vertical WSi2N4/W0.25Mo0.75Te2 heterostructure of monolayers by r2SCAN+rVV10 with HSE06 band edges (remark: this method failed a lab check: barrier for holes) -> band offset VBM(Mo0.75W0.25Te2) − VBM(WSi2N4) 0.753 eV
B2Fe5GaSc2 (space group P4/mbm) by r2SCAN -> first-neighbor distance r(Fe–B) 2.14 Å, first-neighbor distance r(Sc–B) 2.48 Å, first-neighbor distance r(Fe–Ga) 2.57 Å